Computed values

SrO₂ (Pnma), biaxially strained by -0.8% in the (001) plane; DFT (PBEsol); longest O–neighbour distance in the first coordination sphere 1.486 Å; perpendicular strain ε⊥ along the (001) normal 1.218 %
SnHfO₄ (Cmmm), biaxially strained by -0.75% in the (100) plane; DFT (r2SCAN) (remark: doubtful: two programs disagree under PBEsol); longest O–neighbour distance in the first coordination sphere 2.069 Å